Calculated properties

niobium(V) oxide (Nb2O5) in Cmmm | LDA | cell volume V 188.8 Å³ | number of formula units Z 2 | volume per atom 13.49 Å³
β-lithium orthotantalate in C2/c | HSE06 | cell volume V 596.5 Å³ | number of formula units Z 8
spinel silicon nitride | WC | cell volume V 467.7 Å³ | number of formula units Z 8
Br9 Cs2 In3 in R3m | r²SCAN+rVV10 | cell volume V (hexagonal axes) 1425 Å³ | number of atoms in the cell 42
Ga2 Se2 Zr5 in Cmce | r2SCAN | cell volume V (36 atoms) 707.8 Å³
Ba1 F2 Sr1 in R-3m | SCAN | cell volume V (hexagonal axes) 337.6 Å³ | number of formula units Z 3
Ge2 S1 Te1 in Cm | PBEsol | cell volume V 180.8 Å³ | number of formula units Z 2 | volume per atom 22.60 Å³
Ta2 W1 in I4/mmm | mBEEF | cell volume V (6 atoms) 99.38 Å³
Ga2AlBP4 in P3m1 | GFN1-xTB (tight binding) | cell volume V 157.1 Å³ | number of atoms in the cell 8
rubidium hexaiodostannate (Rb2SnI6) in Fm-3m | PBEsol+D3(BJ) | cell volume V 1364 Å³ | number of formula units Z 4
Co1 Ga3 Mo2 in P4132 | LDA | cell volume V 314.4 Å³ | number of formula units Z 4
Co7 Ge4 in P-6m2 | SevenNet-0 (machine-learned potential) | cell volume V (11 atoms) 136.5 Å³
Au3 Co1 In2 in P3m1 | PET-OMat-S (machine-learned potential) | cell volume V (Z = 1) 113.3 Å³
marcasite-type ruthenium diarsenide in Pnnm | r2SCAN | cell volume V (6 atoms) 101.2 Å³
Li3 Na3 P2 in Pmmm | MACE-MPA-0 (machine-learned potential) | cell volume V 202.9 Å³ | number of formula units Z 1 | volume per atom 25.36 Å³
diamond cubic Si in Fd-3m | r²SCAN+rVV10 | cell volume V 160.6 Å³ | number of atoms in the cell 8 | volume per atom 20.07 Å³